First-principles data

Within DFT-r2SCAN, CuBSeS (space group #9) (T = 300 K) is found to have a frequency below which heat is carried in 100 nm grains (50%) of 66 cm-1 and a frequency below which heat is carried in 100 nm grains (90%) of 206 cm-1.
Within r2SCAN+U, NaMnCrF₆ (space group #150) (T = 600 K) is found to have a frequency below which heat is carried in 100 nm grains (50%) of 45 cm-1 and a frequency below which heat is carried in 100 nm grains (90%) of 158 cm-1.
Within DFT-r2SCAN, La2NSeF (space group C2/m) (at 300 K) is found to have a frequency below which heat is carried in 100 nm grains (50%) of 62 cm-1 and a frequency below which heat is carried in 100 nm grains (90%) of 189 cm-1.
Within r2SCAN+rVV10, Rb3KNa2Bi2 (space group P3m1) (at 300 K) is found to have a frequency below which heat is carried in 100 nm grains (50%) of 29 cm-1 and a frequency below which heat is carried in 100 nm grains (90%) of 57 cm-1.